## orthorhombic Sr4V2O4(Se2O5)(SeO3)4 (space group Fdd2)
AM05 results
unit-cell volume: 4110 Å³
number of formula units Z: 8

## rhombohedral ZrSn3Se8 (space group R-3m)
LDA results
conventional cell volume (hexagonal axes, Z = 3): 894.2 Å³
volume per atom: 24.84 Å³

## monoclinic BiMnCrS4 (space group P2/m)
r2SCAN+rVV10 results
unit cell volume: 139.0 Å³
number of formula units Z: 1

## trigonal Ga3N2As (space group P3m1)
AM05 results
cell volume: 89.72 Å³
number of formula units Z: 1

## monoclinic MgNi2VW2O12 (space group P2/c)
r²SCAN results
unit-cell volume: 371.9 Å³
number of formula units Z: 2
volume per atom: 10.33 Å³

## monoclinic Co3Al4 (space group C2/m)
MEAM (force field) results
remark: doubtful: it relaxed to a cell whose proportions differ from the given one's by over 8%
unit cell volume: 195.2 Å³
number of atoms in the cell: 14

## hexagonal Pt6Ge2Si (space group P-6)
PET-OMAD-S (machine-learned potential) results
unit cell volume (9 atoms): 134.3 Å³

## rhombohedral Ti3Cu2AgS8 (space group R-3m)
PET-MAD-S 1.6 (machine-learned potential) results
unit cell volume (hexagonal axes): 770.0 Å³
number of formula units Z: 3